First-principles data

K2Rh2USe6 (space group C2/m, #12) | r2SCAN+rVV10 | number of 3p electrons per potassium atom in filled states: 6.0 | DOS-weighted average of E − E_VBM over occupied K 3p states: -14.70 eV | number of 4d electrons per rhodium atom in filled states: 7.9 | DOS-weighted average of E − E_VBM over occupied Rh 4d states: -2.75 eV | number of 6d electrons per uranium atom in filled states: 2.4 | number of 5f electrons per uranium atom in filled states: 3.0
Fe2NiSi (space group F-43m) | r2SCAN | number of 3d electrons per iron atom in filled states: 6.8 | occupied Fe 3d band centre relative to E_F: -2.91 eV | number of 3d electrons per nickel atom in filled states: 8.9 | occupied Ni 3d band centre relative to E_F: -2.95 eV | number of 3p electrons per silicon atom in filled states: 3.3 | occupied Si 3p band centre relative to E_F: -5.00 eV
ZrNiZn4 (space group Pmma, #51) | r2SCAN | number of 4d electrons per zirconium atom in filled states: 3.6 | occupied Zr 4d band centre relative to E_F: -1.96 eV | number of 3d electrons per nickel atom in filled states: 9.0 | occupied Ni 3d band centre relative to E_F: -2.09 eV | number of 3d electrons per zinc atom in filled states: 10 | occupied Zn 3d band centre relative to E_F: -7.39 eV
SrAu6Sn2 (space group P4/mmm) | r2SCAN | number of 5d electrons per gold atom in filled states: 9.7 | occupied Au 5d band centre relative to E_F: -4.50 eV | number of 5s electrons per tin atom in filled states: 1.5 | occupied Sn 5s band centre relative to E_F: -8.09 eV | number of 5p electrons per tin atom in filled states: 3.2 | occupied Sn 5p band centre relative to E_F: -3.49 eV